ordered Sr0.75Ca0.25O (#65) by r2SCAN -> mean electron effective mass 0.57 electron masses
TeSe3O8 (#5) by HSE06 -> mean electron effective mass 0.86 electron masses